Calculated properties

tetragonal Au2CoSn (P4/mmm, no. 123) by PBEsol → DOS within ~0.2 eV of EF 1.260 states/eV per atom, mean magnitude of the group velocity on the Fermi surface 2.574 10⁵ m/s, spin polarization near EF -71.22 %, maximum site-projected spin moment 1.589 μ_B
tetragonal Ag38Al5Sc29Ta8 (I-42m, no. 121) by r2SCAN (remark: the magnetic order is undecided) → maximum local magnetic moment 0.08 μ_B, saturation magnetization 0.00 T, magnitude of the spin polarization at the Fermi level 1 %, energetic preference for ferromagnetism over the lowest-lying alternative ordering 1 meV per magnetic atom
hexagonal Al3Ca2Pt (P6_3/mmc, no. 194) by r2SCAN → Al NQCC (absolute value) 5.05 MHz, frequency of the uppermost Al NQR line 1.51 MHz
tetragonal Cd4SSe2Te(110) slab (I-42m, no. 121), Cd termination above 2 Se, from the bulk band edges by r²SCAN+rVV10 → surface ionization energy 5.87 eV